Computed values

crystal  space group  theory  remark  largest imaginary phonon frequency [1/cm]  largest phonon frequency in the Brillouin zone [1/cm]  highest LO phonon frequency at Γ [1/cm]
SrLaAgSe2S  Cmcm  r2SCAN+rVV10  has imaginary modes  -8  263  256
AuCr(SO₄)₂  C2/m, monoclinic  r2SCAN+U  has imaginary modes  -93  1242  1230